germanium disulfide (space group Ibam, #72); r2SCAN+rVV10; magnetic moment 0.00 μB per atom